First-principles data

## CrTiSe2 (P-3m1)
r²SCAN results
maximum magnetic moment on an individual atom: 3.62 μ_B
μ<sub>0M</sub>: 0.00 T
unsigned degree of spin polarisation at E<sub>F</sub>: 0.00 %
energy gain of the FM state over the most stable alternative spin configuration: -13 meV per magnetic atom

## Ti<sub>5</sub>NbO<sub>12</sub> (No. 12)
r²SCAN results
remark: the magnetic order is undecided
maximum magnetic moment on an individual atom: 0.13 μ_B
μ<sub>0M</sub>: 0.06 T
unsigned degree of spin polarisation at E<sub>F</sub>: 75 %
energy gain of the FM state over the most stable alternative spin configuration: 2 meV per magnetic atom

## Sr<sub>3</sub>CrO<sub>5</sub> (No. 129)
r2SCAN+U results
maximum magnetic moment on an individual atom: 1.52 μ_B
μ<sub>0M</sub>: 0.00 T
energy gain of the FM state over the most stable alternative spin configuration: -0.7 meV per magnetic atom

## Ti<sub>4</sub>Mo<sub>2</sub>Mn<sub>7</sub> (No. 166)
r²SCAN results
maximum magnetic moment on an individual atom: 2.66 μ_B
μ<sub>0M</sub>: 0.00 T
unsigned degree of spin polarisation at E<sub>F</sub>: 0.00 %

## Ti<sub>2</sub>Ge (No. 194)
r²SCAN results
maximum magnetic moment on an individual atom: 0.41 μ_B
μ<sub>0M</sub>: 0.00 T
unsigned degree of spin polarisation at E<sub>F</sub>: 0.00 %
energy gain of the FM state over the most stable alternative spin configuration: -7 meV per magnetic atom

## CdV2O5 (Cmcm)
r²SCAN results
maximum magnetic moment on an individual atom: 0.70 μ_B
μ<sub>0M</sub>: 0.00 T
energy gain of the FM state over the most stable alternative spin configuration: -5 meV per magnetic atom

## Na2AgMoCl6 (P-31c)
r2SCAN+rVV10 results
maximum magnetic moment on an individual atom: 2.05 μ_B
μ<sub>0M</sub>: 0.00 T
energy gain of the FM state over the most stable alternative spin configuration: -3 meV per magnetic atom

## Ni<sub>4</sub>Ta<sub>2</sub>O<sub>9</sub> (No. 165)
HSE results
maximum magnetic moment on an individual atom: 1.72 μ_B
μ<sub>0M</sub>: 0.00 T
energy gain of the FM state over the most stable alternative spin configuration: -6 meV per magnetic atom